DFT results

Li4Ba2SrP4 [#71] by DFT-r2SCAN -> formation energy from the elements -1.06 eV/atom
Sr3Cd4Si2 [C2/m] by DFT-r2SCAN -> formation energy from the elements -0.39 eV/atom
KHg2MnCl8 [#2] by r2SCAN+U+rVV10 -> formation energy from the elements -1.16 eV/atom
CsZn2Sb2 [I4/mmm] by DFT-r2SCAN -> formation energy from the elements -0.36 eV/atom